Calculated properties

r²SCAN gives the rhombohedral ScBiS2(0001) surface in R-3m (Bi-terminated, with S beneath and, on the other side, S-terminated, with Sc beneath) an average surface energy of the two slab faces of 0.76 J m⁻² and an average isotropic surface stress (positive = tensile) of 0.4 N/m. r²SCAN gives AgCd2PaO6 in C2/m an energy above hull (E_hull) of 81 meV/atom, a cohesive energy of 4.68 eV/atom, a density of 7.44 g/cm^3 and a formation enthalpy with spin-orbit coupling of -1.844 eV/atom. SevenNet-l3i5 (machine-learned potential) gives orthorhombic GaZnPO in Pca2_1 (remark: without LO-TO splitting) a highest Γ-point phonon frequency of 439 cm-1. r²SCAN predicts that cubic Al16Pt7Zr6 in Fm-3m has a maximum phonon frequency of 411 cm-1, a mean vibrational frequency of 221 cm-1, an equivalent Debye temperature for the first phonon frequency moment of 424 K, a width of the largest phonon bandgap of 17 cm-1, a vibrational zero-point energy of 41.1 meV/atom and a constant-volume specific heat (Cv, 298 K) of 0.276 J/(g K). GGA-PBEsol gives tetragonal Sn2CdCaP4 in I-4 (remark: without LO-TO splitting) a highest Γ-point phonon frequency of 342 cm-1. MACE-MPA-0 (machine-learned potential) gives monoclinic In2Si2O7 in C2/m (-1.5% biaxial strain in the (010) plane) an E_strain of 4.100 meV/atom and a mean biaxial stress (tension positive) of -3.535 GPa. r2SCAN+rVV10 predicts that monoclinic CaGe3S4 in Pm (-2.4% biaxial strain in the (010) plane) (remark: doubtful: this method may have relaxed the cell to another structure than the given one) has a cell volume per atom of 20.0 Å^3/atom. r2SCAN+rVV10 with HSE06 band edges gives Sc2Te3(001) covered by InSe(0001) (P6_3/mmc) a VBM of InSe relative to Sc2Te3 of -1.26 eV and a CBM of InSe relative to Sc2Te3 of -0.47 eV. r2SCAN+SOC gives YAgTe2 in P-421m (remark: The undoped crystal's own electrons and holes change the coefficient by 10 μV/K or more up to 10¹⁸ per cm³ at 900 K, and the second set's often at heavier doping and lower temperature too. Those values hang on the gap, and on giving electrons and holes the same relaxation time. r2SCAN usually makes a gap too narrow. HSE06 gives these bands a gap of 1.38 eV) a relaxation-time-normalized electrical conductivity of the undoped crystal at 600 K of 0.00016 ×10¹⁸ per Ω m s and a relaxation-time-normalized electrical conductivity of the undoped crystal at 900 K of 0.010 ×10¹⁸ per Ω m s. r²SCAN predicts that monoclinic Pt2Pd2W in C2/m has a shear modulus of 103 GPa, a Young's modulus (Y) of 274 GPa, a Poisson ratio (ν) of 0.33, a density of 17.4 g/cm^3, a B of 262 GPa and a universal elastic anisotropy (A_U) of 0.65. r2SCAN+rVV10 predicts that PtIr2Te6 in C2/m has a shear modulus of 38.1 GPa, a Young's modulus (Y) of 100 GPa, a Poisson ratio (ν) of 0.32, a density of 10.1 g/cm^3, a B of 84.7 GPa and a universal elastic anisotropy (A_U) of 1.1. r²SCAN predicts that tetragonal Zn2Cu5Mg in P4/mmm has a single-crystal elastic constant C11 of 199 GPa, a single-crystal elastic constant C12 of 41.4 GPa, a single-crystal elastic constant C13 of 118 GPa, a single-crystal elastic constant C33 of 120 GPa, a single-crystal elastic constant C44 of 92.6 GPa and a single-crystal elastic constant C66 of 20.2 GPa. r2SCAN shifted to the HSE06 gap gives cubic ye'elimite (Ca4Al6O12(SO4)) in I-43m a photon energy at which the direct absorption coefficient reaches 10 μm⁻¹ of 7.69 eV, an optical absorption coefficient for vertical transitions at a wavelength of 589 nm of 0.00 per μm and a theoretical maximum power conversion efficiency of a 0.5 μm thick solar cell from direct absorption of 0.0 %. r²SCAN predicts that SrZn(CO3)2 in R-3 has a single-crystal elastic constant C11 of 183 GPa, a single-crystal elastic constant C12 of 89.1 GPa, a single-crystal elastic constant C13 of 66.9 GPa, a single-crystal elastic constant C33 of 101 GPa, a single-crystal elastic constant C44 of 31.6 GPa and a single-crystal elastic constant C14 of 14.9 GPa. r²SCAN predicts that rhombohedral Al3NiTa2 in R-3m has a ρλ figure of merit along the worst transport axis of 16.6 ×10⁻¹⁶ Ω m². GGA-PBEsol gives Mo3Nb7 in C2/m a bulk modulus B_0 of 210 GPa. r2SCAN+rVV10 gives monoclinic Y4Te2SeS4 in C2/m (at 300 K) a heat-carrier mean free path (median) of 26 nm, a median group velocity v_g of the heat carriers of 2.3 km/s and a median relaxation time τ of the heat carriers of 11 ps. HSE predicts that monoclinic VSnCa2O6 in P2_1/c has a calculated min. direct gap of 2.83 eV and a calculated E_gap with SO coupling of 2.76 eV. PET-OMAD-S (machine-learned potential) gives monoclinic Cu3SrBa2O6 in C2/m (+1.6% biaxial strain in the (100) plane) a cell volume per atom of 14.5 Å^3/atom. HSE gives orthorhombic AlCuKF6 in Pnma an electronic contribution to the dielectric constant of 2.05, a RI of 1.43, a Δn of 0.023, a normal-incidence reflectivity from ε_∞ of 0.032 and an electronic polarizability α_e of 7.04 Å³ per formula unit. r2SCAN+rVV10 gives orthorhombic Zn2Br3Cl in Pmm2 a Cl-site V_zz of 12.3 ×10²¹ V/m², an EFG asymmetry parameter η at the Cl site of 0.98, a magnitude of the Cl quadrupole coupling constant of 24.2 MHz and a highest zero-field quadrupole resonance frequency of the Cl nuclei of 13.9 MHz. r2SCAN+rVV10 with HSE06 band edges gives Al on Si's site in Cu2CdSiTe2Se2 in Fmm2 an ε(0/−) − E_v of 0.04 eV and an E_c − ε(0/−) of 1.14 eV. r2SCAN+rVV10 with HSE06 band edges predicts that SrHg(110)/BaHfN2(001) (remark: this method failed a lab check: a barrier's change between two metals on one substrate) has a Schottky barrier height for electrons of 0.676 eV and a Schottky barrier height for holes of 1.47 eV. vdW-DF predicts that SrMg2Si2 in I4/mmm (on the lattice of BaMg2Si2) has an electronic DOS in a window of about ±0.2 eV centered on the Fermi energy of 0.245 states/eV per atom. RPBE predicts that the (102) surface of CoNiAl2 in P4/mmm has a RPBE adsorption energy of H of -0.32 eV, a RPBE adsorption energy of O of -0.29 eV and a DFT-RPBE ΔΔE_ads(H − O) of -0.02 eV. r²SCAN gives melt-quenched amorphous Fe51P23Co18B8 (remark: a learned potential made the glass) a density of 7.08 g/cm^3. r2SCAN+rVV10 shifted to the HSE06 gap gives C10H13BrN2O4 in P21 a photon energy at which the direct absorption coefficient reaches 1 μm⁻¹ of 3.33 eV, a calculated absorption onset energy minus bandgap of 0.21 eV, a photon energy at which the direct absorption coefficient reaches 10 μm⁻¹ of 4.04 eV, an optical absorption coefficient for vertical transitions at a wavelength of 589 nm of 0.00 per μm and a theoretical maximum power conversion efficiency of a 0.5 μm thick solar cell from direct absorption of 2.1 %. r²SCAN gives tetragonal UCs2O4 in I4/mmm (at 600 K) a median speed of heat-carrying phonons along the highest-κ direction of 1.8 km/s and a median relaxation time τ of the heat carriers in the direction of maximum thermal conductivity of 2.8 ps. r2SCAN with HSE06 band edges gives the point defect C_{S} in tetragonal Al4C2SeS in I-4 an ε(0/−) − E_v of 0.32 eV, an E_c − ε(0/−) of 1.97 eV, an ε(−/2−) − E_v of 1.56 eV and an E_c − ε(−/2−) of 0.73 eV. r2SCAN+SOC gives SrAgP in P63/mmc (remark: The undoped crystal's own electrons and holes change the coefficient by 10 μV/K or more up to 10¹⁸ per cm³ at 600 K and up to 10¹⁹ at 900 K, and the second set's often at heavier doping and lower temperature too. Those values hang on the gap, and on giving electrons and holes the same relaxation time. r2SCAN usually makes a gap too narrow. HSE06 gives these bands a gap of 0.89 eV) an undoped a-axis Seebeck coefficient at room temperature of 467 μV/K, an undoped a-axis Seebeck coefficient at 600 K of 266 μV/K and an undoped a-axis Seebeck coefficient at 900 K of 185 μV/K. r²SCAN predicts that Ta4VRu5 in P4/mmm has an ε_1 at 633 nm of 8.7 and an imaginary part of the relative permittivity at 633 nm of 26. HSE predicts that rhombohedral NiZnY2O6 in R-3 has a calculated E_gap of 2.56 eV.